First-principles data

| formula | space group | method | calculated bandgap [eV] |
|---|---|---|---|
| SrPdPt<sub>2</sub>O<sub>6</sub> (strontium palladium platinum oxide) | Cmmm | r2SCAN+rVV10 | 0.34 |